tetragonal VPd5Au2 (space group I4/mmm) by r2SCAN meta-GGA -> Fermi-level density of states g(E_F) in the presence of SOC 0.54 per eV per atom
tetragonal Cu2InAlSe4 (space group I-4), substitutional Mg on the In site (MgIn), at the defect's most favorable μ limit by r2SCAN with HSE06 band edges -> ΔE_f(q = 0) with the Fermi energy at the VBM 0.78 eV, ΔE_f(q = -1) with the Fermi energy at the VBM 0.86 eV
cubic La3Pd6Ag2 (space group Im-3m) by r2SCAN meta-GGA -> number of electrons outside the atoms per formula unit 0.14
hexagonal ZnIn2S4 (space group P-3m1) by r2SCAN+rVV10 -> vibrational Helmholtz energy A_vib at 50 K 35 meV atom⁻¹, vibrational Helmholtz energy A_vib at 100 K 30 meV atom⁻¹, vibrational Helmholtz energy A_vib at 200 K 11 meV atom⁻¹, vibrational Helmholtz energy A_vib at 298 K -19 meV atom⁻¹, vibrational Helmholtz energy A_vib at 600 K -151 meV atom⁻¹, vibrational Helmholtz energy A_vib at 1000 K -386 meV atom⁻¹
rock-salt ZrN (space group Fm-3m), spin-orbit: if heavy by anisotropic Eliashberg theory in r2SCAN -> r2SCAN superconducting critical temperature from the anisotropic Eliashberg equations with any spin–orbit coupling (SOC) correction applied 14.3 K
Ti5Sn3 (space group P63/mcm), start: r²SCAN by G₀W₀@r2SCAN -> G0W0 electron lifetime at 2 eV 2.8 fs, inelastic mean free path (IMFP) of 2 eV electrons from G₀W₀ 0.3 nm, quasihole lifetime at 2 eV from one-shot GW 4.5 fs, G0W0 hole inelastic mean free path at 2 eV 1.0 nm, inelastic mean free path (IMFP) of 5 eV electrons from G₀W₀ 0.3 nm
Na2SnGeBr6 (space group R3) by HSE06 hybrid DFT -> calculated minimum direct band gap 2.368 eV
tetragonal ZnBeSe2 (space group P-4m2), 600 K by r2SCAN meta-GGA -> phonon frequency at which cumulative κ_lat reaches 50% of the total 62 1/cm, phonon frequency at which cumulative κ_lat reaches 90% of the total 136 1/cm